intermetallic Dy₆Co₂Al (Immm) was studied in DFT-r2SCAN, where its heat of formation equals -0.21 eV atom⁻¹.

Rb2BaCr2O8 (R-3m) was studied in DFT-r2SCAN, where its heat of formation equals -2.36 eV atom⁻¹.

Within DFT-r2SCAN, Y2RhGa3 (Cm) is found to have a heat of formation of -0.83 eV atom⁻¹.

CrRu₂ZnN (chromium ruthenium zinc nitride) (P4/mmm) was studied in DFT-HSE06 (remark: doubtful: it includes the strain energy of another functional's geometry), where its heat of formation equals -0.13 eV atom⁻¹.

Within DFT-r2SCAN, Co₂Pd₂Si (cobalt palladium silicide) (Cmmm) is found to have a heat of formation of -0.09 eV atom⁻¹.

TlCoScF6 (C2/m) was studied in r2SCAN+U, where its heat of formation equals -3.11 eV atom⁻¹.

ZrPdAl2 (Cmcm) was studied in DFT-r2SCAN, where its heat of formation equals -0.76 eV atom⁻¹.

intermetallic ZrPdCu (I4mm) was studied in DFT-r2SCAN, where its heat of formation equals -0.51 eV atom⁻¹.

MnNbZn4 (F-43m) was studied in DFT-HSE06 (remark: doubtful: it includes the strain energy of another functional's geometry), where its heat of formation equals -0.03 eV atom⁻¹.

Within DFT-PBEsol, Zr₂InC MAX phase is found to have a heat of formation of -0.78 eV atom⁻¹.

Within r2SCAN+rVV10, ZrSnSe3 (Pnma) is found to have a heat of formation of -1.14 eV atom⁻¹.

Bi1 O2 S2 Sb1 (Cmcm) was studied in DFT-PBEsol, where its heat of formation equals -0.82 eV atom⁻¹.

Within DFT-r2SCAN, Ba₈Nb₇O₂₄ (barium niobium oxide) (P3m1) is found to have a heat of formation of -3.14 eV atom⁻¹.

Mg2ZrS4 (P4122) was studied in DFT-r2SCAN, where its heat of formation equals -1.71 eV atom⁻¹.

intermetallic Zr₅Os₄Ag (P4/mmm) was studied in DFT-r2SCAN, where its heat of formation equals -0.50 eV atom⁻¹.

Within DFT-r2SCAN, Sr₃PtTe₄ (strontium platinum telluride) (Pmn2₁) is found to have a heat of formation of -1.58 eV atom⁻¹.

C2 Si1 Ti1 (P-4m2) was studied in DFT-r2SCAN, where its heat of formation equals -0.19 eV atom⁻¹.

K₂BaThTe₄ (potassium barium thorium telluride) (P2/m) was studied in r2SCAN+rVV10, where its heat of formation equals -1.61 eV atom⁻¹.

Cd1 Hg3 P8 Si2 Sn2 (C2) was studied in DFT-r2SCAN, where its heat of formation equals -0.05 eV atom⁻¹.

Ba2InBi2 (Cmc21) was studied in r2SCAN+rVV10, where its heat of formation equals -0.87 eV atom⁻¹.

intermetallic YMgAgZn (F-43m) was studied in DFT-r2SCAN, where its heat of formation equals -0.33 eV atom⁻¹.

Within PET-OMat-S (machine-learned potential), intermetallic TiNiAg (I4mm) is found to have a heat of formation of -0.19 eV atom⁻¹.

Within HSE06+D3, C15 LaRh2 (Fd-3m) is found to have a heat of formation of -0.89 eV atom⁻¹.

Within r2SCANh, GaVO4 (C2/m) is found to have a heat of formation of -2.32 eV atom⁻¹.

chalcopyrite BeSnAs₂ was studied in DFT-r2SCAN, where its heat of formation equals -0.25 eV atom⁻¹.

Within DFT-r2SCAN, intermetallic Pd₄Zn (Fdd2) is found to have a heat of formation of -0.23 eV atom⁻¹.

Ca₂AgAu₄Si₃ (calcium silver gold silicide) (P-4m2) was studied in DFT-r2SCAN, where its heat of formation equals -0.45 eV atom⁻¹.

C2 Se1 Y2 (C2/c) was studied in DFT-r2SCAN, where its heat of formation equals -1.11 eV atom⁻¹.

intermetallic Y₂TaRu₃ (Cmmm) was studied in DFT-r2SCAN, where its heat of formation equals -0.42 eV atom⁻¹.

Within r2SCAN+rVV10, Li₂CdSnSe₄ (lithium cadmium tin selenide) (I-42m) is found to have a heat of formation of -0.91 eV atom⁻¹.

Ti₃ZnC (titanium zinc carbide) (C2/m) was studied in DFT-r2SCAN, where its heat of formation equals -0.53 eV atom⁻¹.

Within r2SCANh, Mg5ScNb5SiO21 (P1) is found to have a heat of formation of -3.04 eV atom⁻¹.